First-principles data

LDA predicts that SnGe7Pb4 (Cm) has a unit-cell volume of 659.3 Å³, a number of formula units Z of 2 and a volume per atom of 27.47 Å³.